Computed values

orthorhombic Y<sub>3</sub>Th<sub>2</sub>CoC<sub>2</sub> (Pmmm) was studied in DFT (r2SCAN), where its highest magnetic moment on any atom equals 1.01 μ_B, its volume magnetization μ<sub>0M</sub> equals 0.03 T, its modulus of the electron spin polarization P(E<sub>F</sub>) equals 2 % and its energy by which FM order is favored over the best competing order equals 73 meV per magnetic atom.
tetragonal CsFe<sub>2</sub>P<sub>2</sub> (I4/mmm) was studied in DFT (r2SCAN), where its crystallographic density D<sub>x</sub> equals 4.62 g/cm³, its signed distance to the hull of all other phases (positive above) equals -49 meV atom⁻¹, its cohesive energy equals 3.85 eV/atom and its electronic DOS g(E<sub>F</sub>) equals 0.37 per eV per atom.
B2 ScAg was studied in DFT (r2SCAN), where its resistivity ρ at 300 K equals 18.9 μΩ·cm.
Within DFT (r2SCAN), tetragonal BiPt<sub>2</sub>O<sub>4</sub> (I4<sub>1</sub>/a) is found to have a crystallographic density D<sub>x</sub> of 12.34 g/cm³, a signed distance to the hull of all other phases (positive above) of -13 meV atom⁻¹, a cohesive energy of 4.44 eV/atom and an electronic DOS g(E<sub>F</sub>) of 0.31 per eV per atom.
CaGe2Cl4 (C2/m) was studied in HSEsol, where its calculated band-gap energy equals 1.24 eV.
Within r²SCAN+rVV10, Ba2BiF4 (R3m) is found to have a V/N of 22.8 Å3/atom.
Within r²SCAN+rVV10, rhombohedral NiSnF<sub>6</sub> (R-3) is found to have a highest magnetic moment on any atom of 1.73 μ_B, a volume magnetization μ<sub>0M</sub> of 0.00 T and an energy by which FM order is favored over the best competing order of -2 meV per magnetic atom.
Within DFT (r2SCAN), Na2ThF6 (P-62m, No. 189) is found to have a crystallographic density D<sub>x</sub> of 5.56 g/cm³, a signed distance to the hull of all other phases (positive above) of -33 meV atom⁻¹ and a cohesive energy of 5.32 eV/atom.
hexagonal Mg<sub>5</sub>Ag<sub>3</sub>Sb (P6<sub>3</sub>/mcm) was studied in DFT (r2SCAN), where its flat-surface absorptance averaged over the solar spectrum equals 19 %, its plasmonic quality factor −ε<sub>1</sub>/ε<sub>2</sub> at 300 nm equals 2.17, its R(300 nm) equals 74 %, its light transmittance τ<sub>v</sub> of a layer of thickness 10 nm under daylight illumination equals 19 %, its reflectance difference between polarizations at 300 nm equals 11 points and its intermediate-to-maximum principal plasma frequency ratio equals 0.69.
Within r²SCAN+U, tetragonal Mn<sub>2</sub>HF<sub>3</sub> (P-42<sub>1</sub>m) is found to have a highest magnetic moment on any atom of 4.24 μ_B, a volume magnetization μ<sub>0M</sub> of 0.00 T and an energy by which FM order is favored over the best competing order of -35 meV per magnetic atom.
A two-dimensional crystal of monoclinic Sn<sub>2</sub>PtS<sub>3</sub>Se<sub>3</sub> (Cm) (1 ML) was studied in r²SCAN+rVV10, where its cleavage energy E<sub>cl</sub> equals 0.29 J m-2.
Within PBEsol+DMFT at 600 K, paramagnetic, rhombohedral CuNiF<sub>6</sub> (R-3) (double counting: following, kelvin: 600) is found to have a DMFT bandgap E<sub>g</sub> in the PM phase of 4.1 eV, a maximum single-axis long-lived local moment of the paramagnetic phase from DMFT of 2.8 μ_B and a maximum DMFT instantaneous local moment √⟨m_z²⟩ of 2.82 μ_B.